First-principles data

Cu (I4/mmm) by DFT (PBE) => volume of the conventional unit cell (2 atoms) 24.11 Å³